Formula  Space group  Functional  Result
AlSiP3  Pnma  r2SCAN  vibrational free energy at 50 K 57 meV/atom; vibrational free energy at 100 K 56 meV/atom; vibrational free energy at 200 K 48 meV/atom; vibrational free energy at 298 K 31 meV/atom; vibrational free energy at 600 K -58 meV/atom; vibrational free energy at 1000 K -234 meV/atom
ZnCu2O3  Cmmm  PBEsol  wavenumber of the lowest-lying optical phonon at the Brillouin zone centre (negative if imaginary) -268.3 cm⁻¹